First-principles data

According to r2SCAN, cubic PaPt in Pm-3m has a conventional cell volume of 42.88 Å³, a number of atoms in the cell of 2 and a volume per atom of 21.44 Å³. At the r2SCAN level, tetragonal perovskite CaMnO3 shows a conventional cell volume (Z = 4) of 204.8 Å³ and a volume per atom of 10.24 Å³. According to r2SCAN, orthorhombic La6PtZn5 in Cmmm has a conventional cell volume of 625.6 Å³, a number of formula units Z of 2 and a volume per atom of 26.07 Å³. At the PBE level, orthorhombic MgCdTe2 in Pmn21 shows a conventional cell volume of 283.5 Å³ and a number of formula units Z of 2. At the r2SCAN+SOC level, triclinic CdSnGePAs in P1 shows a conventional cell volume of 120.6 Å³ and a number of atoms in the cell of 5. According to r2SCAN+rVV10, tetragonal Cu4WSe5 in I-4 has a conventional cell volume (20 atoms) of 433.8 Å³. At the r2SCAN level, IrRh2Te3S6 in C2/m shows a conventional cell volume (Z = 2) of 511.0 Å³. At the r2SCAN level, Cu2MnGeSe4 in Pmn21 shows a conventional cell volume (16 atoms) of 357.3 Å³. According to r2SCAN, monoclinic Fe5Ni2 in C2/m has a conventional cell volume of 161.0 Å³ and a number of formula units Z of 2. According to r2SCAN+rVV10, trigonal Sr3SnSe2S2 in P31 has a conventional cell volume of 687.8 Å³ and a number of atoms in the cell of 24. At the PBEsol level, orthorhombic W2S3O3 in Fmmm shows a conventional cell volume of 597.6 Å³, a number of atoms in the cell of 32 and a volume per atom of 18.67 Å³. At the MACE-MPA-0 (machine-learned potential) level, CuP4 in P21/c shows a conventional cell volume of 166.0 Å³, a number of atoms in the cell of 10 and a volume per atom of 16.60 Å³. According to PBEsol, orthorhombic TiVC in Cmmm has a conventional cell volume (Z = 4) of 141.4 Å³ and a volume per atom of 11.78 Å³. According to r2SCAN, hexagonal TaNb5C6 in P-6m2 has a conventional cell volume (12 atoms) of 139.0 Å³. According to PET-OMat-S (machine-learned potential), trigonal Sc3VP4 in P3m1 has a conventional cell volume (Z = 1) of 140.4 Å³ and a volume per atom of 17.55 Å³. According to r2SCAN+rVV10, trigonal Na4Ba2O in P-3m1 has a conventional cell volume (Z = 1) of 252.1 Å³.